Simulation summary

At the HSE06 level, ordered Si$_{0.5}$Ge$_{0.5}$ [P6$_3$/mmc] (remark: doubtful: it includes the strain energy of another functional's geometry) shows a ΔE relative to the ZB phase of 446.0 meV per atom.